Within r²SCAN, LaPoF [P6_3/mmc, no. 194] is found to have a mean atomic volume of 25.5 Å³/atom.
Within r²SCAN, Sc3Co2ZnIn3 [P-6, no. 174] is found to have a maximum ρλ over the transport axes of 24.0 ×10⁻¹⁶ Ω m² and a current spin polarisation P of 21 %.
A (10-17)-oriented surface of SrZrN2 [R-3m, no. 166] (terminated by a half layer of Sr, with N beneath, from the bulk band edges) was studied in r²SCAN, where its surface electron affinity χ equals 1.76 eV.
Within DFT-LDA, Cd3HgSTe3 [P3m1] (-1.5% uniaxial strain along [11-20]) is found to have an energy difference ΔE with respect to the unstrained lattice of 0.828 meV atom⁻¹ and a stress along the uniaxial loading direction (positive for tension) of -0.589 GPa.
Oxygen vacancy hopping in pyrochlore Mn2Sc2O7 (ion charge: -2, path: the easiest) was studied in HSE06 on a learned potential's paths, where its diffusion energy barrier equals 0.76 eV.
Within Boltzmann equation in r²SCAN, PON [Cc] (temperature: 300) is found to have a mean κ_lat at room temperature obtained by solving the phonon Boltzmann equation with r2SCAN force constants of 52.12 W/mK, a r2SCAN phonon thermal conductivity κ_ph in the direction of poorest heat conduction at room temperature of 48.6 W/mK, a lattice thermal conductivity anisotropy ratio κ_max/κ_min at room temperature (BTE, r2SCAN) of 1.13, a mean relative phonon linewidth at room temperature (BTE, r2SCAN) of 0.70 % and a coherence fraction κ_C/(κ_P + κ_C) at room temperature from r2SCAN BTE calculations of 0.00 %.
Ni3Cu7 [C2/m, no. 12] was studied in EAM (force field), where its mean atomic volume equals 11.6 Å³/atom.
Within r²SCAN+rVV10, NbCoB2 [Pnma] is found to have a density of states within about 0.4 eV of the Fermi energy of 0.497 states/eV per atom.